DFT results

tantalum niobium oxide (Ta$_{9}$NbO$_{25}$) (I-4, tetragonal) / r2SCAN / mean atoms-in-molecules (AIM) charge on Ta 3.06 e / mean atoms-in-molecules (AIM) charge on Nb 2.78 e / mean atoms-in-molecules (AIM) charge on O -1.21 e